r2SCAN+rVV10 gives Na3La2PuSe6 in C2/m a mean electron mass of 20.00 m_e.
DFT (r2SCAN) predicts that NaAmIrH6 in F-43m has a mean electron mass of 0.54 m_e.
DFT-LDA predicts that GaScY6N8 in P2/m, monoclinic (remark: doubtful: the gap is so narrow that the bands may be inverted) has a mean electron mass of 0.18 m_e.
r2SCAN+rVV10 predicts that LiMgPSe4 in I-4 has a mean electron mass of 0.83 m_e.
r2SCAN-L gives Ti4SrBa5O14 in Amm2, orthorhombic (at p = 3 GPa) a mean electron mass of 0.68 m_e.
r2SCAN+rVV10 predicts that barium zirconium selenide (BaZrSe3) in Pnma, orthorhombic has a mean electron mass of 0.37 m_e.
DFT (r2SCAN) gives SnLa12Ge4S28 in P1, triclinic a mean electron mass of 3.30 m_e.
DFT (r2SCAN) predicts that kyawthuite (bismuth antimonate) in C2/c, monoclinic has a mean electron mass of 0.75 m_e.